Simulation summary

formula & space group & system & observed & functional & result \\
\hline
Mo$_2$Ru$_4$AgAl & R-3m & -3.6% axial strain in the [0001] direction & - & r²SCAN & density of states within about 0.2 eV of the Fermi energy 0.285 states/eV per atom; strain energy per atom 19.71 meV/atom; uniaxial stress (+ tensile, − compressive) -12.71 GPa \\
MgPd$_3$O$_6$ & Cmmm & at a temperature of 300 K & - & r²SCAN & κ$_{lat}$ (a axis) 27 W/mK; lattice contribution to the b-axis thermal conductivity 20 W/mK; lattice thermal conductivity along [001] 32 W/mK \\
Ta6O7 & Fm-3m & - & - & r²SCAN & net spin moment 0.00 μ_B/atom \\
MgS & F-43m & - & MgS (Fm-3m): formation enthalpy = -346 kJ/mol, or -1.79 eV/atom (298.15 K) & r²SCAN & formation energy per atom -1.65 eV/atom \\